Calculated properties

formula  symmetry  method  result  observed
monoclinic HfNNiO  P2₁/m  r2SCAN  E_hull 504 meV per atom; cohesive energy (E_coh) 6.15 eV/atom; electronic density of states at the Fermi level N(E_F) 0.25 per eV per atom; unrenormalized Sommerfeld coefficient γ_0 2.32 mJ/(mol K²); mass density 10.59 g/cm3; SOC-corrected formation energy -1.486 eV/atom  -
hexagonal AgAl₃La₂  P6₃/mmc  r2SCAN  E_hull 11 meV per atom; cohesive energy (E_coh) 4.06 eV/atom; electronic density of states at the Fermi level N(E_F) 0.52 per eV per atom; unrenormalized Sommerfeld coefficient γ_0 7.38 mJ/(mol K²); mass density 5.78 g/cm3  -
hexagonal MgP₃Rh₆Si  P6̄m2  r2SCAN  E_hull 0.0 meV per atom; cohesive energy (E_coh) 5.32 eV/atom; electronic density of states at the Fermi level N(E_F) 0.41 per eV per atom; unrenormalized Sommerfeld coefficient γ_0 10.7 mJ/(mol K²); mass density 8.37 g/cm3  -
Sc4RhCu2Al  R-3m  r2SCAN  E_hull 8 meV per atom; cohesive energy (E_coh) 4.64 eV/atom; electronic density of states at the Fermi level N(E_F) 0.61 per eV per atom; unrenormalized Sommerfeld coefficient γ_0 11.44 mJ/(mol K²); mass density 5.17 g/cm3  -
tetragonal IrPtZnZr  I4̄m2  r2SCAN  E_hull 0.0 meV per atom; cohesive energy (E_coh) 5.85 eV/atom; electronic density of states at the Fermi level N(E_F) 0.29 per eV per atom; unrenormalized Sommerfeld coefficient γ_0 2.72 mJ/(mol K²); mass density 14.21 g/cm3; SOC-corrected formation energy -0.840 eV/atom  -
monoclinic As₄Pd₄Zr₃  Pm  r2SCAN  E_hull 0.0 meV per atom; cohesive energy (E_coh) 5.02 eV/atom; electronic density of states at the Fermi level N(E_F) 0.11 per eV per atom; unrenormalized Sommerfeld coefficient γ_0 2.9 mJ/(mol K²); mass density 8.27 g/cm3  -
hexagonal Bi₃In₃Zr₁₀  P6̄2m  r2SCAN  E_hull 0.0 meV per atom; cohesive energy (E_coh) 4.86 eV/atom; electronic density of states at the Fermi level N(E_F) 0.54 per eV per atom; unrenormalized Sommerfeld coefficient γ_0 20.5 mJ/(mol K²); mass density 8.38 g/cm3; SOC-corrected formation energy -0.412 eV/atom  -
LaAcI4  P2/m  r²SCAN+rVV10  E_hull 105 meV per atom; cohesive energy (E_coh) 3.87 eV/atom; electronic density of states at the Fermi level N(E_F) 0.70 per eV per atom; unrenormalized Sommerfeld coefficient γ_0 9.90 mJ/(mol K²); mass density 5.82 g/cm3; SOC-corrected formation energy -1.539 eV/atom  -
rhombohedral Ir  R3̄m  r2SCAN  E_hull 181 meV per atom; cohesive energy (E_coh) 6.94 eV/atom; electronic density of states at the Fermi level N(E_F) 0.82 per eV per atom; unrenormalized Sommerfeld coefficient γ_0 1.94 mJ/(mol K²); mass density 21.53 g/cm3; SOC-corrected formation energy 0.172 eV/atom  Ir (Fm-3m): density 22.56 g/cm³ (at STP); Ir (fcc, Fm-3m): cohesive energy 160 kcal/mol, or 6.94 eV per atom (heat of sublimation), Sommerfeld coefficient 3.2 mJ/(mol K²)
tetragonal TbZn₁₂  I4/mmm  r2SCAN  E_hull 0.0 meV per atom; electronic density of states at the Fermi level N(E_F) 0.18 per eV per atom; unrenormalized Sommerfeld coefficient γ_0 5.5 mJ/(mol K²); mass density 7.99 g/cm3  -
CaRu2Ga3  P6/mmm  r2SCAN  E_hull 50 meV per atom; cohesive energy (E_coh) 4.26 eV/atom; electronic density of states at the Fermi level N(E_F) 0.45 per eV per atom; unrenormalized Sommerfeld coefficient γ_0 6.30 mJ/(mol K²); mass density 7.20 g/cm3  -
orthorhombic Ba₂IrSr  Immm  r²SCAN+rVV10  E_hull 30 meV per atom; cohesive energy (E_coh) 3.67 eV/atom; electronic density of states at the Fermi level N(E_F) 0.67 per eV per atom; unrenormalized Sommerfeld coefficient γ_0 6.32 mJ/(mol K²); mass density 5.09 g/cm3; SOC-corrected formation energy -0.133 eV/atom  -